| formula | space group | functional | result |
|---|---|---|---|
| Ta4NbS8 | P6_3/mmc | DFT-r2SCAN | shear modulus 68.1 GPa; Young's modulus 165 GPa; Poisson ratio 0.21; density 7.33 g/cm³; hydrostatic bulk modulus 94.2 GPa; universal anisotropy index 0.19 |
| SrSb2 | P2_1/m | r²SCAN+rVV10 | shear modulus 21 GPa; Young's modulus 53 GPa |
| MgTaPd6 | P4/mmm | DFT-r2SCAN | shear modulus 81.8 GPa; Young's modulus 213 GPa; Poisson ratio 0.30; density 11.6 g/cm³; hydrostatic bulk modulus 180 GPa; universal anisotropy index 0.77 |
| Ba2AlGe2 | Ibam | DFT-r2SCAN | shear modulus 17 GPa; Young's modulus 45 GPa |
| VZnGa | P4/nmm | DFT-r2SCAN | shear modulus 56.5 GPa; Young's modulus 142 GPa; Poisson ratio 0.26; density 7.03 g/cm³; hydrostatic bulk modulus 96.1 GPa; universal anisotropy index 0.68 |
| CaSc3O5 | Cmcm | DFT-r2SCAN | shear modulus 90 GPa; Young's modulus 228 GPa |
| Ba2HF3 | Pn-3m | DFT-r2SCAN | shear modulus 25 GPa; Young's modulus 64 GPa |
| CaPtGa | P-62m | DFT-r2SCAN | shear modulus 25.7 GPa; Young's modulus 70.2 GPa; Poisson ratio 0.37; density 8.57 g/cm³; hydrostatic bulk modulus 88.1 GPa; universal anisotropy index 2.0 |
| Nd2RhAg | P2_1/m | DFT-r2SCAN | shear modulus 17 GPa; Young's modulus 48 GPa |
| BaSr2Pt3H12 | C2/c | r²SCAN+rVV10 | shear modulus 18 GPa; Young's modulus 48 GPa |
| Ag2HgSiTeS3 | Cm | r²SCAN+rVV10 | shear modulus 15.5 GPa; Young's modulus 42.1 GPa; Poisson ratio 0.36; density 5.84 g/cm³; hydrostatic bulk modulus 49.9 GPa; universal anisotropy index 0.90 |
| ErAu2 | I4/mmm | DFT-r2SCAN | shear modulus 44.6 GPa; Young's modulus 118 GPa; Poisson ratio 0.33; density 15.4 g/cm³; hydrostatic bulk modulus 115 GPa; universal anisotropy index 0.85 |
| YAgSi2 | Cmcm | DFT-r2SCAN | shear modulus 54.5 GPa; Young's modulus 139 GPa; Poisson ratio 0.27; density 5.62 g/cm³; hydrostatic bulk modulus 99.8 GPa; universal anisotropy index 0.15 |
| Dy3Os | Pnma | DFT-r2SCAN | shear modulus 31.2 GPa; Young's modulus 81.4 GPa; Poisson ratio 0.30; density 10.7 g/cm³; hydrostatic bulk modulus 68.6 GPa; universal anisotropy index 0.26 |
| Mg8IrIn2 | Immm | DFT-r2SCAN | shear modulus 26.8 GPa; Young's modulus 68.1 GPa; Poisson ratio 0.27; density 4.43 g/cm³; hydrostatic bulk modulus 49.4 GPa; universal anisotropy index 1.5 |
| Hf2TiRu | P4/mmm | DFT-r2SCAN | shear modulus 66.9 GPa; Young's modulus 173 GPa; Poisson ratio 0.29; density 11.4 g/cm³; hydrostatic bulk modulus 135 GPa; universal anisotropy index 0.36 |
| Zr2Co2GeTe | R3m | DFT-r2SCAN | shear modulus 85 GPa; Young's modulus 213 GPa |
| ScRh5Al4 | P4/mmm | DFT-r2SCAN | shear modulus 91.5 GPa; Young's modulus 238 GPa; Poisson ratio 0.30; density 8.00 g/cm³; hydrostatic bulk modulus 198 GPa; universal anisotropy index 0.29 |
| Cr3Te2S2 | C2/m | DFT-r2SCAN | shear modulus 30.6 GPa; Young's modulus 78.9 GPa; Poisson ratio 0.29; density 5.23 g/cm³; hydrostatic bulk modulus 61.9 GPa; universal anisotropy index 0.46 |
| KPr2Te3 | P-3m1 | r²SCAN+rVV10 | shear modulus 22 GPa; Young's modulus 54 GPa |
| YHfCu2 | P4/mmm | DFT-r2SCAN | shear modulus 41.2 GPa; Young's modulus 109 GPa; Poisson ratio 0.32; density 8.75 g/cm³; hydrostatic bulk modulus 101 GPa; universal anisotropy index 0.27 |
| YZr3 | Cmcm | DFT-r2SCAN | shear modulus 42.8 GPa; Young's modulus 108 GPa; Poisson ratio 0.27; density 5.94 g/cm³; hydrostatic bulk modulus 77.6 GPa; universal anisotropy index 0.07 |
| Zr3Ge | I-4 | DFT-r2SCAN | shear modulus 57.8 GPa; Young's modulus 148 GPa; Poisson ratio 0.28; density 6.79 g/cm³; hydrostatic bulk modulus 114 GPa; universal anisotropy index 0.05 |
| Au5Si | P1 | DFT-r2SCAN | shear modulus 24.5 GPa; Young's modulus 68.1 GPa; Poisson ratio 0.39; density 15.1 g/cm³; hydrostatic bulk modulus 98.9 GPa; universal anisotropy index 1.2 |